First-principles data

Sr2HgGe in Pm-3m | PET-OMAD-S (machine-learned potential) | unit-cell volume: 458.0 Å³ | number of atoms in the cell: 16 | volume per atom: 28.63 Å³
InNi<sub>2</sub>CuSb in P3m1 | r²SCAN | unit-cell volume: 78.90 Å³ | number of atoms in the cell: 5